Computed values

crystal, space group, method, remark, total magnetic moment [μB/formula unit]
ZnBeWMoN4, "R3m, No. 160", r²SCAN, -, 0.00
SrIn2S4, "R-3m, No. 166", HSE06, -, 0.00
Ca(ClO4)2, I-4m2, r2SCAN+rVV10, -, 0.00
BaPtF6, R-3, GGA-PBE, -, 0.00
Pr2Ti3O8Br2, "Pbcn, No. 60", r²SCAN, 4f moments left out, 0.00
Ti5Mo2Zn2C6, "R-3m, No. 166", r²SCAN, -, 0.00
Al4GeSb2Se, "I-42m, No. 121", r2SCAN+rVV10, -, 0.00
MgTa2N4, "I-42d, No. 122", B3LYP, -, 0.00
Li4MnVO8, "F-43m, No. 216", r²SCAN, -, 0.00
Ti5Sn2, "C2/m, No. 12", r²SCAN, -, 0.00
Ba2Sr6Mg, "P-6m2, No. 187", r²SCAN, -, 1.04
Rb2LiAlAs2, Ibam, r2SCAN+rVV10, -, 0.00
TiBeB, "P-6m2, No. 187", r²SCAN, -, 0.00
GaAlO3, "Pna21, No. 33", r2SCAN+rVV10, -, 0.00
ScPt7, "Fm-3m, No. 225", GGA-PBEsol, -, 0.00
Fe2CoNi, "P4/mmm, No. 123", GGA-PBE, -, 6.32
CaEu(CN2)Br2, Cm, r²SCAN, -, 7.0
MnIr2Ga4, R-3m, r²SCAN, -, 3.42
MgFeGe, "Pnma, No. 62", GGA-PBE, -, 0.00
AgMgInTe3, "C2221, No. 20", r2SCAN+rVV10, -, 0.00
YMoO3, "Pnma, No. 62", r2SCAN+U+rVV10, -, 0.00
Fe2Cu, "Fmmm, No. 69", r²SCAN, the magnetic order is undecided, 0.00
V2WRu, "Fm-3m, No. 225", GGA-PBEsol, -, 0.00
Np2Co2In, "P4/mbm, No. 127", r²SCAN, -, 6.06
Co3Zn5, Cmmm, r²SCAN, -, 4.57
Ce2AlSi3, "Imm2, No. 44", GGA-PBE, -, 0.00
LiScF4, "P2/c, No. 13", r²SCAN, -, 0.00
Co3Al4, "I4/mmm, No. 139", OFR2, another spin order may be lower, 2.76
FeRh8, I4/mmm, r²SCAN, -, 1.84
Ag2CdSnSe2S2, C2, r²SCAN, -, 0.00
VCr2AlO6, R3, r²SCAN, not the ground state, 8.0
Sn5GeAs4, "P3m1, No. 156", r²SCAN, -, 0.00